| compound | symmetry | method | result |
|---|---|---|---|
| Na3LiF4 | Pm-3m | DFT (PBE) | cell volume V 96.16 Å³; number of formula units Z 1; volume per atom 12.02 Å³ |
| ScZrN2 | P4/nmm | r2SCAN meta-GGA | cell volume V 93.60 Å³; number of atoms in the cell 8 |
| LiSbS2 | Cc | r2SCAN meta-GGA | cell volume V (16 atoms) 351.2 Å³ |
| Nb5Tl2Te2 | P4/mmm | r2SCAN+rVV10 | cell volume V 407.9 Å³; number of formula units Z 2 |
| Sc4CoCu | P4/mmm | r2SCAN meta-GGA | cell volume V 117.4 Å³; number of atoms in the cell 6 |
| Ir3TeSe5 | Cm | PET-MAD-S 1.6 (machine-learned potential) | cell volume V (Z = 2) 369.9 Å³; volume per atom 20.55 Å³ |
| ordered PbS0.5Te0.5 | P4/mmm | DFT-LDA | cell volume V 114.3 Å³; number of atoms in the cell 4; volume per atom 28.57 Å³ |
| Pb4SiGe3 | R3m | DFT (PBEsol) | cell volume V (hexagonal axes, 24 atoms) 704.3 Å³ |
| La3YB4S12 | Pm | DFT (PBEsol) | cell volume V (Z = 1) 441.0 Å³; volume per atom 22.05 Å³ |
| CdZnS2 | R3m | DFT (PBE) | cell volume V (hexagonal axes, 12 atoms) 276.0 Å³ |
| Na5AuSb2 | R-3m | r2SCAN+rVV10 | cell volume V (hexagonal axes) 643.7 Å³; number of formula units Z 3 |
| LaPtSb | F-43m | r2SCAN meta-GGA | cell volume V (12 atoms) 319.9 Å³ |
| Cu | Fm-3m | DFT (PBE) | cell volume V 48.00 Å³; number of atoms in the cell 4 |
| Ba2SrBr6 | P-62m | r2SCAN meta-GGA | cell volume V 294.1 Å³; number of formula units Z 1 |
| LiTlPbO4 | Imma | r2SCAN meta-GGA | cell volume V (Z = 4) 401.5 Å³ |
| Mn2Cu2In3 | Pnma | r2SCAN meta-GGA | cell volume V (28 atoms) 512.4 Å³ |